Computed values

When holes in Li6O(PO4)Cl (space group F-43m) is calculated with HSE06 + spin-orbit coupling (remark: The holes are so heavy that they may hop rather than move in bands, which the calculation assumes), the thermoelectric power at 600 K and a carrier density of 1e+18 cm⁻³ is 934 μV K⁻¹, the thermoelectric power at 600 K and a carrier density of 1e+19 cm⁻³ is 735 μV K⁻¹, the thermoelectric power at 600 K and a carrier density of 1e+20 cm⁻³ is 537 μV K⁻¹ and the thermoelectric power at 600 K and a carrier density of 1e+21 cm⁻³ is 340 μV K⁻¹.
When Fe1 Ni2 Zn1 (space group #139) is calculated with r²SCAN, the μ_0M_s is 1.05 T and the spin polarisation at the Fermi level is 5 %.
When CsAuThTe3 (space group Cmcm) is calculated with r2SCAN+rVV10 shifted to the HSE06 gap, the calculated absorption onset relative to the band gap is 0.53 eV, the direct absorption onset at α = 10 μm⁻¹ is 2.66 eV, the direct contribution to the absorption coefficient at 589 nm is 1.0 per μm and the ideal solar cell efficiency η (thickness L = 0.5 μm, direct absorption) is 18.6 %.
When NaMgAlH6 (space group P42nm) is calculated with r²SCAN, the average electron effective mass is 0.41 m_0.
We ran r²SCAN on F7 Rb3 Zn1 (space group #127) and found that its magnetic moment on the zinc atom is 0.42 μ_B.
We ran r2SCAN+rVV10 on Ag2 Ca1 Cl9 Rb3 (space group #164) and found that its interband imaginary permittivity ε″ at 0.5 eV is 19, its interband imaginary permittivity ε″ at 0.75 eV is 6.8, its interband imaginary permittivity ε″ at 1 eV is 8.1, its interband imaginary permittivity ε″ at 1.25 eV is 7.1, its interband imaginary permittivity ε″ at 1.5 eV is 2.2 and its interband imaginary permittivity ε″ at 2 eV is 1.0.
When Ag2 F4 Mg1 (space group #65) is calculated with r²SCAN, the average Bader volume per Ag atom is 18.0 Å^3, the average Bader volume per Mg atom is 4.4 Å^3 and the average Bader volume per F atom is 12.7 Å^3.
When the (101) surface of CaNbO3 (space group Pnma) is calculated with PBEsol, the surface energy γ is 1.29 J/m².
We ran a dielectric-dependent hybrid + spin-orbit coupling on LaScO3/PbHfO3 (substrate: BiLuO3(001)) (remark: this method failed a lab check: barrier for electrons) and found that its conduction band lineup (PbHfO3 measured from LaScO3) is -2.205 eV.
When Co4 Fe3 Si1 (space group #123) is calculated with PBEsol+DMFT, the highest long-lived on-site d-electron moment in the paramagnetic (PM) phase is 2.515 μ_B and the maximum instantaneous local moment of a d shell is 2.742 μ_B.
When Cu4 Sc1 Te4 (space group #121) is calculated with r²SCAN, the ε1 at 633 nm is 11 and the imaginary part of the dielectric function at 633 nm is 0.79.
When B1 Nb1 Ni1 (space group #63) is calculated with r²SCAN, the 400–700 nm absorption cross section per volume of a sphere in water in the small-particle limit is 11 μm²/μm³ and the 700–1350 nm absorption cross section per volume of a sphere in water in the small-particle limit is 3.6 μm²/μm³.
We ran MACE-MPA-0 (machine-learned potential) on Ag1 In1 Mg1 Si1 (space group #8) and found that its softest optical mode frequency at q = 0 (negative if unstable) is 81.95 cm⁻¹.
We ran r²SCAN on the (110) surface of MgMo2Si2 (space group P4/mbm) (ending in Mo over Si) and found that its workfunction is 3.71 eV.
We ran DD-RSH-CAM on V(S) in ordered Mg0.2Hg0.8S (space group #119) (multiplicity 2, Wyckoff letter c, fractional position 0, 0.5, 0.25) (remark: further charges may be stable) and found that its charge-state transition level (2+/0) referenced to the VBM is 1.15 eV and its charge-state transition level (2+/0) under the CBM is 0.07 eV.
When face-centered cubic Ar is calculated with HSE06+BSE, the optical transition energy (median) is 12.09 eV.
We ran HSE06 on F(O) (site 4 of 6) in Al1 Nb1 O4 (space group #3) (substitution level 1/24) (remark: doubtful: differences from other cells or methods may come from unequal k-meshes, smearings or other settings) and found that its largest local magnetic moment (spin contribution) is 0.389 μ_B.
We ran r²SCAN on B4 Fe1 Rh4 Y2 (space group #69) and found that its formation energy is -0.68 eV per atom.
When Sb1 Te3 Ti3 (space group #176) is calculated with r2SCAN+rVV10, the Sb NQCC (absolute value) is 37.6 MHz, the highest-frequency Sb NQR line is 11.1 MHz, the electric field gradient Vzz at Te is 6.30 ×10²¹ V/m² and the Te quadrupolar asymmetry parameter ηQ is 0.49.
We ran r2SCANh on Mg11 O48 Ru1 W12 (space group #3) and found that its calculated E_gap is 1.80 eV.
When Bi1 C1 Hf2 (space group #194) is calculated with r²SCAN, the worst-axis resistivity scaling figure of merit ρ0 × λ is 33.0 ×10⁻¹⁶ Ω m².
We ran r²SCAN on C2 La2 N4 O1 (space group #15) (at a temperature of 600 K) and found that its phonon thermal conductivity along the a axis is 1.8 W/m-K, its κ_lat (b axis) is 1.8 W/m-K and its c-axis lattice thermal conductivity is 2.0 W/m-K.
When In2 Ti1 (space group #191) is calculated with optB86b-vdW, the crystal density is 7.41 g/cm3, the energy above the lowest-energy combination of other phases is 237 meV/atom and the D(EF) is 0.73 per eV per atom.
We ran r²SCAN on HoPtSb (space group F-43m) and found that its vibrational contribution to the free energy at 50 K is 21 meV/atom, its vibrational contribution to the free energy at 100 K is 15 meV/atom, its vibrational contribution to the free energy at 200 K is -10 meV/atom, its vibrational contribution to the free energy at 298 K is -47 meV/atom, its vibrational contribution to the free energy at 600 K is -206 meV/atom and its vibrational contribution to the free energy at 1000 K is -475 meV/atom.
When a (101)-oriented Ca1 Li1 P1 surface (space group #62) is calculated with r2SCAN+U, the surface energy γ is 0.97 J/m².
We ran r2SCAN+rVV10 on ordered SrTe0.25Se0.75 (space group #13) and found that its average Bader volume per Sr atom is 19.8 Å^3, its average Bader volume per Te atom is 49.8 Å^3 and its average Bader volume per Se atom is 42.4 Å^3.
We ran r²SCAN on D022 VNi3 and found that its near-Fermi-level density of states (DOS, window half-width ≈ 0.2 eV) is 0.617 states/eV per atom, its mean Fermi velocity ⟨vF⟩ is 2.906 10⁵ m/s, its orientationally averaged unscreened plasma frequency is 3.896 eV, its ab-plane unscreened plasma frequency is 3.883 eV, its intraband plasma frequency ωp (E ∥ c) is 3.922 eV and its direction-averaged resistivity scaling figure of merit (ρ0λ) is 12.16 10⁻¹⁶ Ω m².
When Na3MnCl6 (space group P21/c) is calculated with r2SCAN+U, the hole effective mass along the b axis is 4.8 m_0 and the mh* at 20° from [101] is 12 m_0.
When SrLaAgIn (space group F-43m) is calculated with r²SCAN, the partial DOS of Sr 4d states at EF per eV and Sr atom is 0.46, the partial DOS of La 5d states at EF per eV and La atom is 0.88, the partial DOS of La 4f states at EF per eV and La atom is 0.15, the partial DOS of Ag 4d states at EF per eV and Ag atom is 0.074, the partial DOS of In 5s states at EF per eV and In atom is 0.026 and the partial DOS of In 5p states at EF per eV and In atom is 1.41.
We ran mTASK on tetragonal SrMoO4 (structure relaxed at the r²SCAN level) and found that its calculated E_gap is 4.86 eV.
When Nb12 Sn1 Zn3 (space group #47) is calculated with r²SCAN, the smallest niobium–niobium separation d_min is 2.49 Å, the Nb–Zn nearest-neighbor distance is 2.85 Å and the Nb–Sn nearest-neighbor distance is 2.93 Å.
When Br2 Ti1 (space group #186) is calculated with r2SCAN+U+rVV10, the Weiss constant θ is -115 K. In experiments on Br2 Ti1 (phase not stated), the Curie-Weiss temperature is -1110 K (90 to 300 K).